r2SCAN+rVV10 with HSE06 band edges predicts that the cubic sodium chloride (110)/orthorhombic lanthanum rhodate (100) heterojunction has a valence offset (film less substrate) of -3.90 eV and a conduction offset (film less substrate) of 0.635 eV.